PET-OMAD-S (machine-learned potential) run on orthorhombic CaMgSi in Pnma finished: unit cell volume = 267.1 Å³, number of formula units Z = 4
r2SCAN run on orthorhombic TiTaC in Pmn21 finished: unit cell volume (6 atoms) = 81.06 Å³
PBEsol run on SnC in Fm-3m finished: unit cell volume (8 atoms) = 106.9 Å³
SCAN run on CuMnO2 in C2/m finished: unit cell volume = 91.04 Å³, number of atoms in the cell = 8
r2SCAN run on triclinic NaAgHgSiSeTe3 in P1 finished: unit cell volume = 249.4 Å³, number of atoms in the cell = 8, volume per atom = 31.17 Å³
r2SCAN run on MgCdO2 in Pmmn finished: unit cell volume = 90.45 Å³, number of formula units Z = 2
PET-OMat-S (machine-learned potential) run on triclinic Ca2AlCoO5 in P1 (remark: not the ground state) finished: unit cell volume (18 atoms) = 214.9 Å³
r2SCAN+rVV10 run on SiTeO5 in P212121 finished: unit cell volume (28 atoms) = 365.7 Å³
r2SCAN run on monoclinic La5Nb2O12 in C2/m finished: unit cell volume (Z = 2) = 591.4 Å³
PBE+U run on orthorhombic Na6VO5 in Cmcm finished: unit cell volume (48 atoms) = 622.1 Å³
r2SCAN+rVV10 run on AcAlI in P-3m1 finished: unit cell volume = 216.4 Å³, number of atoms in the cell = 6, volume per atom = 36.07 Å³
r2SCAN run on CrPd2Pt5 in I4/mmm finished: unit cell volume = 239.2 Å³, number of atoms in the cell = 16